Simulation summary

| crystal | space group | method | result |
|---|---|---|---|
| rhombohedral LaCuPdIn | R3m | r2SCAN meta-GGA | unit cell volume (hexagonal axes) 262.8 Å³; number of formula units Z 3; volume per atom 21.90 Å³ |
| monoclinic FeCr2S4 | C2/m | DFT (PBE) | cell volume (14 atoms) 208.0 Å³ |
| rhombohedral MgGa2GeO6 | R3 | r2SCAN meta-GGA | cell volume (hexagonal axes, 30 atoms) 288.3 Å³; volume per atom 9.610 Å³ |
| orthorhombic SrCu2RhN3 | Pmm2 | r2SCAN meta-GGA | volume of the unit cell (Z = 3) 396.3 Å³ |